Calculated properties

When rhombohedral BiNi2InO6 [R3] is calculated with r2SCAN+U shifted to the HSE06 gap, the refractive index at long wavelengths is 2.32, the electronic permittivity is 5.39, the refractive index at 589 nm is 2.56, the birefringence at long wavelengths is 0.085, the birefringence at 589 nm is 0.081 and the onset of direct absorption at 1 per μm is 1.82 eV.
We ran r2SCAN+U shifted to the HSE06 gap on Mn5Cr3O16 [Cm] and found that its refractive index at long wavelengths is 2.55, its electronic permittivity is 6.52, its refractive index at 589 nm is 2.79, its birefringence at long wavelengths is 0.174, its birefringence at 589 nm is 0.251 and its onset of direct absorption at 1 per μm is 2.36 eV.
When monoclinic Cr2(PO4)Br [P21/c] is calculated with r2SCAN+U shifted to the HSE06 gap, the refractive index at long wavelengths is 1.82, the electronic permittivity is 3.31, the refractive index at 589 nm is 1.85, the birefringence at long wavelengths is 0.072, the birefringence at 589 nm is 0.081 and the Abbe number is 37.
When monoclinic dysprosium iodate [P21/c] is calculated with r2SCAN shifted to the HSE06 gap, the refractive index at long wavelengths is 2.00, the electronic permittivity is 4.01, the refractive index at 589 nm is 2.05, the birefringence at long wavelengths is 0.100, the birefringence at 589 nm is 0.111 and the Abbe number is 28.
When monoclinic FePtSb6 [C2/m] is calculated with r2SCAN shifted to the HSE06 gap + SOC, the refractive index at long wavelengths is 4.78, the electronic permittivity is 22.9, the refractive index at 589 nm is 5.87, the birefringence at long wavelengths is 0.215, the birefringence at 589 nm is 0.246 and the onset of direct absorption at 1 per μm is 0.52 eV.
We ran r2SCAN shifted to the HSE06 gap on monoclinic neodymium hydroxide sulfate [P21/c] and found that its refractive index at long wavelengths is 1.73, its electronic permittivity is 2.99, its refractive index at 589 nm is 1.74, its birefringence at long wavelengths is 0.016, its birefringence at 589 nm is 0.017 and its Abbe number is 68.
We ran r2SCAN shifted to the HSE06 gap on monoclinic K2PmTbO4 [P2/m] and found that its refractive index at long wavelengths is 1.82, its electronic permittivity is 3.32, its refractive index at 589 nm is 1.85, its birefringence at long wavelengths is 0.084, its birefringence at 589 nm is 0.091 and its Abbe number is 39.
When monoclinic C4H6O4 [P21/c] is calculated with r2SCAN+rVV10 shifted to the HSE06 gap, the refractive index at long wavelengths is 1.60, the electronic permittivity is 2.56, the refractive index at 589 nm is 1.61, the birefringence at long wavelengths is 0.115, the birefringence at 589 nm is 0.121 and the Abbe number is 67.
When Ba3Sr2CaO6 [C2/m] is calculated with r2SCAN shifted to the HSE06 gap, the refractive index at long wavelengths is 1.89, the electronic permittivity is 3.58, the refractive index at 589 nm is 1.93, the birefringence at long wavelengths is 0.003, the birefringence at 589 nm is 0.005 and the Abbe number is 30.
When II-NaFeP2O7 is calculated with r2SCAN+U shifted to the HSE06 gap, the refractive index at long wavelengths is 1.70, the electronic permittivity is 2.89, the refractive index at 589 nm is 1.73, the birefringence at long wavelengths is 0.043, the birefringence at 589 nm is 0.050 and the Abbe number is 27.
We ran r2SCAN shifted to the HSE06 gap on orthorhombic Ba4InReO8 [Cmmm] and found that its refractive index at long wavelengths is 2.07, its electronic permittivity is 4.28, its refractive index at 589 nm is 2.11, its birefringence at long wavelengths is 0.054, its birefringence at 589 nm is 0.052 and its onset of direct absorption at 1 per μm is 1.58 eV.
We ran r2SCAN shifted to the HSE06 gap on hexagonal GdTa7O19 [P-6c2] and found that its refractive index at long wavelengths is 2.16, its electronic permittivity is 4.64, its refractive index at 589 nm is 2.21, its birefringence at long wavelengths is 0.061, its birefringence at 589 nm is 0.072 and its Abbe number is 29.
We ran r2SCAN shifted to the HSE06 gap on Fr3NbF8 [I-42m] and found that its refractive index at long wavelengths is 1.60, its electronic permittivity is 2.55, its refractive index at 589 nm is 1.61, its birefringence at long wavelengths is 0.013, its birefringence at 589 nm is 0.013 and its Abbe number is 68.
When orthorhombic RbPSeS2 [Immm] is calculated with r2SCAN+rVV10 shifted to the HSE06 gap, the refractive index at long wavelengths is 2.19, the electronic permittivity is 4.78, the refractive index at 589 nm is 2.35, the birefringence at long wavelengths is 0.179, the birefringence at 589 nm is 0.208 and the onset of direct absorption at 1 per μm is 2.51 eV.
We ran r2SCAN shifted to the HSE06 gap on PbThV2O8 [I-4m2] and found that its refractive index at long wavelengths is 2.14, its electronic permittivity is 4.59, its refractive index at 589 nm is 2.22, its birefringence at long wavelengths is 0.185, its birefringence at 589 nm is 0.207 and its Abbe number is 20.
We ran r2SCAN+rVV10 shifted to the HSE06 gap on NpIClF [R3m] and found that its refractive index at long wavelengths is 1.97, its electronic permittivity is 3.86, its refractive index at 589 nm is 2.02, its birefringence at long wavelengths is 0.017, its birefringence at 589 nm is 0.025 and its Abbe number is 25.
When orthorhombic Na5FeF8 [Cmmm] is calculated with r2SCAN+U shifted to the HSE06 gap, the refractive index at long wavelengths is 1.35, the electronic permittivity is 1.83, the refractive index at 589 nm is 1.36, the birefringence at long wavelengths is 0.013, the birefringence at 589 nm is 0.015 and the Abbe number is 61.
When CeIn2GaI6 [R3] is calculated with r2SCAN+U shifted to the HSE06 gap, the refractive index at long wavelengths is 2.09, the electronic permittivity is 4.37, the refractive index at 589 nm is 2.18, the birefringence at long wavelengths is 0.034, the birefringence at 589 nm is 0.041 and the Abbe number is 16.
We ran r2SCAN+U+rVV10 shifted to the HSE06 gap on CsKFeCl4 [P21] and found that its refractive index at long wavelengths is 1.66, its electronic permittivity is 2.76, its refractive index at 589 nm is 1.69, its birefringence at long wavelengths is 0.014, its birefringence at 589 nm is 0.015 and its Abbe number is 39.
We ran r2SCAN shifted to the HSE06 gap on rhombohedral copper chromium diselenide [R3m] and found that its refractive index at long wavelengths is 3.37, its electronic permittivity is 11.4, its refractive index at 589 nm is 4.07, its birefringence at long wavelengths is 0.104, its birefringence at 589 nm is 0.294 and its onset of direct absorption at 1 per μm is 1.68 eV.
We ran r2SCAN shifted to the HSE06 gap on tetragonal RbLa9Ir4O24 [I4/m] and found that its refractive index at long wavelengths is 2.46, its electronic permittivity is 6.04, its refractive index at 589 nm is 2.20, its birefringence at long wavelengths is 0.138, its birefringence at 589 nm is 0.317 and its onset of direct absorption at 1 per μm is 1.51 eV.
When monoclinic FrNH2 [P21/m] is calculated with r2SCAN shifted to the HSE06 gap, the refractive index at long wavelengths is 1.71, the electronic permittivity is 2.93, the refractive index at 589 nm is 1.75, the birefringence at long wavelengths is 0.077, the birefringence at 589 nm is 0.118 and the onset of direct absorption at 1 per μm is 2.99 eV.
When monoclinic TlCoGaF6 [C2] is calculated with r2SCAN+U shifted to the HSE06 gap, the refractive index at long wavelengths is 1.54, the electronic permittivity is 2.38, the refractive index at 589 nm is 1.56, the birefringence at long wavelengths is 0.002, the birefringence at 589 nm is 0.002 and the Abbe number is 49.
We ran r2SCAN shifted to the HSE06 gap on beta-potassium hexafluoroaluminate and found that its refractive index at long wavelengths is 1.39, its electronic permittivity is 1.93, its refractive index at 589 nm is 1.39, its birefringence at long wavelengths is 0.002, its birefringence at 589 nm is 0.002 and its Abbe number is 120. Measurements on K3AlF6 (I41/a) find a refractive index of 1.377 (at 589 nm).